Computed values

Q: What does r2SCAN, with independent particles give for BaIrIn6 (P4/mmm)?
A: The k (film, λ = 193 nm) is 1.92 and the refractive index n of the film at 193 nm is 0.87.

Task: estimate the r2SCAN with the gap of HSE06, with independent particles result for CaGeN2 (Pca21).
Answer: k (film, λ = 193 nm) 1.08 and refractive index n of the film at 193 nm 2.61

Q: What does r2SCAN with the gap of HSE06, with independent particles give for pyrite-type nickel disulfide (Pa3̄)?
A: The k (film, λ = 193 nm) is 1.15 and the refractive index n of the film at 193 nm is 2.38.

Task: estimate the r2SCAN+rVV10, with independent particles result for MgPtBi (F4̄3m).
Answer: k (film, λ = 193 nm) 1.90, refractive index n of the film at 193 nm 1.76 and thickness for OD 3 at 193 nm 56 nm

Q: What does r2SCAN, with independent particles give for Fe₂CrAl (F4̄3m)?
A: The k (film, λ = 193 nm) is 2.01 and the refractive index n of the film at 193 nm is 1.98.

Task: estimate the r2SCAN, with independent particles result for NaGa₄ (I4/mmm).
Answer: k (film, λ = 193 nm) 2.17 and refractive index n of the film at 193 nm 0.39